Calculated properties

## B2 NiTi
DFT (r2SCAN) results
cell volume V (Z = 1): 26.76 Å³

## hexagonal RbTbTe2 (P63/mmc, No. 194)
DFT (PBE) results
cell volume V: 305.5 Å³
number of atoms in the cell: 8

## Sn2Cu (C2/c)
hybrid DFT (HSE06) results
cell volume V (12 atoms): 266.6 Å³

## Na3ErY2S6 (C2/m)
DFT (r2SCAN) results
cell volume V: 539.3 Å³
number of atoms in the cell: 24

## hexagonal YCuSi (P-6m2, No. 187)
AM05 results
cell volume V: 53.68 Å³
number of atoms in the cell: 3
volume per atom: 17.89 Å³

## rhombohedral Ga4AlNP4 (R3m, No. 160)
PET-OMat-S (machine-learned potential) results
cell volume V (hexagonal axes, Z = 3): 561.8 Å³

## rhombohedral B5P2AsSb2 (R3m, No. 160)
DFT (r2SCAN) results
cell volume V (hexagonal axes): 438.9 Å³
number of formula units Z: 3
volume per atom: 14.63 Å³

## Ag2S (Cmcm)
RPBE results
cell volume V: 275.9 Å³
number of formula units Z: 4

## monoclinic BaTiS4 (C2/c, No. 15)
DFT (r2SCAN) results
cell volume V: 670.9 Å³
number of formula units Z: 4

## 2H-tungsten diselenide
rVV10 results
cell volume V: 127.0 Å³
number of atoms in the cell: 6

## cubic MgTiF6 (magnesium hexafluorotitanate) (Fm-3m, No. 225)
DFT (r2SCAN) results
cell volume V (32 atoms): 454.4 Å³
volume per atom: 14.20 Å³

## Y2IrGe4 (Amm2)
DFT (r2SCAN) results
cell volume V (Z = 2): 283.6 Å³

## orthorhombic Cs2O (cesium oxide) (Pnnm, No. 58)
r2SCAN+rVV10 results
cell volume V (6 atoms): 187.1 Å³

## hexagonal MoGa2Al3 (P6322, No. 182)
DFT (r2SCAN) results
cell volume V: 182.9 Å³
number of formula units Z: 2
volume per atom: 15.24 Å³

## trigonal HfZr4WN6 (P3m1, No. 156)
DFT (r2SCAN) results
cell volume V: 139.3 Å³
number of atoms in the cell: 12
volume per atom: 11.61 Å³

## wurtzite zinc telluride (P63mc, No. 186)
DFT (PBEsol) results
cell volume V (Z = 2): 111.0 Å³

## tetragonal LaNbC2 (P4/mmm, No. 123)
DFT (r2SCAN) results
cell volume V: 59.83 Å³
number of atoms in the cell: 4

## Mg2GeSiN4 (Pc)
SevenNet-0 (machine-learned potential) results
cell volume V (16 atoms): 183.1 Å³
volume per atom: 11.44 Å³

## Zn2SeTe (R3m)
mBEEF results
cell volume V (hexagonal axes): 310.6 Å³
number of formula units Z: 3
volume per atom: 25.88 Å³

## tetragonal ThOs2Ge2 (I4/mmm, No. 139)
DFT-LDA results
cell volume V (10 atoms): 178.3 Å³

## orthorhombic Sr2CuAuIn4 (Amm2, No. 38)
MACE-MPA-0 (machine-learned potential) results
cell volume V: 411.6 Å³
number of atoms in the cell: 16

## monoclinic Cd3Mg3Zn2S5Se3 (Cm, No. 8)
DFT (PBE) results
cell volume V (32 atoms): 790.8 Å³

## orthorhombic YbNi2AsP (Fmm2, No. 42)
hybrid DFT (HSE06) results
cell volume V: 298.9 Å³
number of formula units Z: 4
volume per atom: 14.94 Å³

## tetragonal Rh3Ni3Ru2Al8 (P4/mmm, No. 123)
hybrid DFT (HSE06) results
cell volume V (Z = 1): 201.9 Å³
volume per atom: 12.62 Å³

## rhombohedral Zn3SnSe2Te2 (R3m, No. 160)
DFT (PBEsol) results
cell volume V (hexagonal axes): 533.7 Å³
number of formula units Z: 3
volume per atom: 22.24 Å³

## orthorhombic Mg3Hf4Co4Cu3Sb7 (Imm2, No. 44)
DFT (r2SCAN) results
cell volume V (Z = 2): 788.8 Å³

## trigonal GaGe2SbS5 (P3m1, No. 156)
rev-vdW-DF2 results
cell volume V (9 atoms): 186.6 Å³

## B1 indium nitride
DFT (PBEsol) results
cell volume V (8 atoms): 100.5 Å³

## otavite (cadmium carbonate) (R-3c, No. 167)
DFT (r2SCAN) results
cell volume V (hexagonal axes): 347.4 Å³
number of formula units Z: 6
volume per atom: 11.58 Å³

## cubic Pb2Si (Fm-3m, No. 225)
DFT (r2SCAN) results
cell volume V (12 atoms): 353.7 Å³

## tetragonal Nb3S2 (I4/mmm, No. 139)
GFN1-xTB (tight binding) results
remark: doubtful: it relaxed to a cell whose proportions differ from the given one's by over 8%
cell volume V (Z = 2): 164.9 Å³

## cubic Li2MgSi (F-43m, No. 216)
AM05 results
cell volume V (Z = 4): 255.3 Å³
volume per atom: 15.96 Å³